{"formula": "(O2)Bi2F7", "sg": "C2/m", "xc": "r2SCAN+rVV10", "ρλ figure of merit along the worst transport axis [×10⁻¹⁶ Ω m²]": 289}
{"formula": "Mn3FeNi2", "sg": "P4/mmm", "xc": "optB86b-vdW", "DOS within ~0.4 eV of E_F [states/eV per atom]": 1.041, "spin polarization near E_F [%]": 11.64, "largest on-site spin moment [μ_B]": 3.358}
{"formula": "Ca2CeH8", "sg": "Immm", "xc": "DFT (r2SCAN)", "formation energy from the elements [eV per atom]": -0.56}
{"formula": "Ca3Al3SbSi2O14", "sg": "P321", "xc": "DFT (r2SCAN)", "effective mass of electrons [m_e]": 0.54}
{"formula": "CsGd2CuSe3S", "sg": "Cmcm", "xc": "r2SCAN+rVV10", "magnetic moment per atom [μB/atom]": 0.00}
{"formula": "Ge5RuO12", "sg": "Cmmm", "xc": "DFT (r2SCAN)", "shear modulus G [GPa]": 144.9, "Young's modulus of elasticity [GPa]": 365}
{"formula": "LaCoGa4", "sg": "Cmcm", "xc": "DFT (r2SCAN)", "absolute value of eQV_zz/h at the cobalt nucleus [MHz]": 13.1, "max. NQR freq. (Co) [MHz]": 2.66}
{"formula": "ScAl3N4", "sg": "Cm", "case": "interstitial H", "xc": "DD-RSH-CAM", "(+1/−1) charge transition level above the VBM [eV]": 3.61, "(+1/−1) charge transition level below the CBM [eV]": 2.03}